Calculated properties

* ordered MoGe0.5Si1.5 (No. 5), lattice parameters set to Ti2GeSi3 values: SG4 density of states within about 0.2 eV of the Fermi level 0.141 states/eV per atom
* TiMo2Se6 (P3m1): r2SCAN+D3(BJ) density of states within about 0.2 eV of the Fermi level 0.160 states/eV per atom
* Au2AgAl (P4/mmm), (110) surface, 8.7 Å film: r2SCAN (remark: doubtful) density of states within about 0.2 eV of the Fermi level 0.322 states/eV per atom
* TaNi3 (Pm-3n): r2SCAN density of states within about 0.2 eV of the Fermi level 0.879 states/eV per atom
* Ta4SnC2As (No. 187), +0.8% isotropic strain within the (0001) plane: r2SCAN density of states within about 0.2 eV of the Fermi level 0.344 states/eV per atom, energy relative to the unstrained cell 1.334 meV/atom, mean in-plane stress, positive in tension 2.023 GPa
* CoNi3 (No. 187): N12 (remark: doubtful: the average over energy may be far from the value at the Fermi level itself, and can even change the other way) density of states within about 0.2 eV of the Fermi level 1.472 states/eV per atom
* NiPt, (001) film, about 8 Å thick: GAM density of states within about 0.2 eV of the Fermi level 1.550 states/eV per atom, spin polarisation near the Fermi level -75.17 %, largest spin moment on one atom 0.878 μB
* ordered ZnGa0.5Al0.5 (No. 12), +1.2% isotropic strain within the (001) plane: r2SCAN (remark: doubtful: the k-mesh, or the interpolation on it, may be too coarse) density of states within about 0.2 eV of the Fermi level 0.289 states/eV per atom, mean Fermi velocity 14.25 10⁵ m/s
* Pd2Cu(101) slab (No. 139), slab thickness = 13.2 Å: r2SCAN density of states within about 0.2 eV of the Fermi level 1.158 states/eV per atom
* W3VN4 (No. 6): r2SCAN density of states within about 0.2 eV of the Fermi level 0.505 states/eV per atom
* MoPt2(100) slab (No. 71), slab thickness = 9.6 Å: rev-vdW-DF2 density of states within about 0.2 eV of the Fermi level 0.652 states/eV per atom
* Ni4AgAl5 (P4/mmm): TM density of states within about 0.2 eV of the Fermi level 0.376 states/eV per atom